Sr2CaO3 (Fddd), holes
functional: HSE06 + spin-orbit coupling
highest power factor over relaxation time (300 K): 33 ×10¹⁰ W/(m K² s)
highest power factor over relaxation time (600 K): 68 ×10¹⁰ W/(m K² s)
highest power factor over relaxation time (900 K): 79 ×10¹⁰ W/(m K² s)

C12H23NO4 (Cc)
functional: r2SCAN+rVV10
field gradient Vzz (N): 3.43 ×10²¹ V/m²
field gradient's asymmetry (N): 0.88
quadrupole coupling size (N): 1.70 MHz
highest NQR line (N): 1.65 MHz

Ba2BiF8 (Imm2)
functional: r²SCAN
remark: may be too low, without LO-TO splitting
highest phonon frequency: 444 cm-1

ThRu2 (Fd-3m)
functional: r²SCAN
quadrupole coupling size (Ru): 80.3 MHz
highest NQR line (Ru): 24.1 MHz

SmPtAs (P63/mmc)
functional: r²SCAN
volume: 21 Å³ per atom

La5Fe3Ga2 (I213)
functional: r²SCAN
largest spin moment within a sphere: 2.37 μB

Hf4Co2In4Sn (P2/m)
functional: r²SCAN
resistivity times mean free path along worst axis: 42.4 ×10⁻¹⁶ Ω m²

Na2U2O7 (C2/m)
functional: r²SCAN
electron density of states mass: 18 m_e
effective density of conduction states at 300 K: 1.9e+21 per cm³
distance to the next conduction band: 0.00 eV
hole mass: 4.0 m_e
hole density of states mass: 4.3 m_e
effective density of valence states at 300 K: 2.2e+20 per cm³

I4/mmm MoSi2(001) on P63mc CuI(11-20)
functional: r2SCAN+rVV10 with HSE06 band edges
remark: this method failed a lab check: a barrier's change between two metals on one substrate
electron barrier: 2.07 eV
hole barrier: 0.53 eV

La2Ag4InAl3 (P-4m2)
functional: r²SCAN
resistivity times mean free path along worst axis: 17.5 ×10⁻¹⁶ Ω m²

GaInNAs (Pmn21), (001) in-plane biaxial strain of -3%
functional: r²SCAN
lattice constant a: 3.665 Å
lattice constant b: 7.248 Å
lattice constant c: 5.485 Å
density: 6.234 g/cm³
mean distance to the nearest neighbour: 2.109 Å
shortest distance from Ga to its first shell of neighbours: 1.928 Å

RbCuMgTe2 (Cmme)
functional: r2SCAN+rVV10 shifted to the HSE06 gap
refractive index at long wavelengths: 2.27
electronic permittivity: 5.14
refractive index at 589 nm: 2.41
birefringence at long wavelengths: 0.050
birefringence at 589 nm: 0.044
Abbe number: 12

Sc5Bi4Te (I4/m)
functional: r²SCAN
resistivity rise at 300 K: 0.36 % per K
resistivity at 77 K: 3.7 μΩ cm
resistivity of 8nm wire along best of three axes at 300 K: 45 μΩ cm
current weighted mean free path at 300 K: 13 nm
Drude lifetime at 300 K: 22 fs
electronic thermal conductivity by Wiedemann Franz at 300 K: 30 W/(m K)

Rh5In7 (I4mm)
functional: r²SCAN
colour CIELAB (L*): 80
colour CIELAB (a*): -1
colour CIELAB (b*): 9
colour CIELAB (C*): 9

SrRhNpO6 (P-31c)
functional: r²SCAN
field gradient Vzz (O): 6.94 ×10²¹ V/m²
field gradient's asymmetry (O): 0.61
quadrupole coupling size (O): 4.30 MHz
highest NQR line (O): 1.21 MHz

AlLaPtAu (R3m)
functional: revTPSS
formation energy: -0.8 eV per atom

C6H6Cl2KNO3S (P21/c)
functional: r2SCAN+rVV10
elastic constant (C46): -0.8 GPa

NaAuS2 (C2/m)
functional: PBEsol
lowest optical phonon at the zone centre (negative if imaginary): 96.60 cm⁻¹
mean lattice thermal conductivity at 300 K: 5.270 W/(m K)
mean lattice thermal conductivity at 300 K with a single isotope of each element: 5.283 W/(m K)

In–Ga–Zn–O glass (14.3 at.% In, 14.3 at.% Ga, 14.3 at.% Zn and 57.1 at.% O), Ni atom occupying an In site, avg. over sites
functional: HSE06
remark: this method missed its lab check; a learned potential made the glass; often inside a band
vertical level above valence band (charge 0 to -1): 2.71 eV
vertical level below conduction band (charge 0 to -1): -0.02 eV

BaTe2F10 (C2/c), holes
functional: r2SCAN + spin-orbit coupling
Seebeck coefficient at 600 K (doping 1e+18 per cm³): 794 μV/K
Seebeck coefficient at 600 K (doping 1e+19 per cm³): 596 μV/K
Seebeck coefficient at 600 K (doping 1e+20 per cm³): 397 μV/K
Seebeck coefficient at 600 K (doping 1e+21 per cm³): 198 μV/K

GeAs2 (Pbam), holes
functional: r2SCAN + spin-orbit coupling
remark: The undoped crystal's own electrons and holes change the coefficient by 10 μV/K or more up to 10¹⁸ per cm³ at 900 K, and the second set's often at heavier doping and lower temperature too. Those values hang on the gap, and on giving electrons and holes the same relaxation time. r2SCAN usually makes a gap too narrow. HSE06 gives these bands a gap of 1.24 eV
highest power factor over relaxation time (300 K): 11 ×10¹⁰ W/(m K² s)
highest power factor over relaxation time (600 K): 20 ×10¹⁰ W/(m K² s)
highest power factor over relaxation time (900 K): 26 ×10¹⁰ W/(m K² s)

Rb2TeO4 (Ama2)
functional: r2SCAN shifted to the HSE06 gap
refractive index at long wavelengths: 1.61
electronic permittivity: 2.60
refractive index at 589 nm: 1.64
birefringence at long wavelengths: 0.006
birefringence at 589 nm: 0.006
Abbe number: 38

NbRh3 (P63/mmc)
functional: r²SCAN
absorption of a small sphere in water (400 to 700 nm): 5.3 μm²/μm³
absorption of a small sphere in water (700 to 1350 nm): 3.7 μm²/μm³

Ti2CoIr2CuAl2 (P-4m2)
functional: r²SCAN
resistivity times mean free path along worst axis: 14.9 ×10⁻¹⁶ Ω m²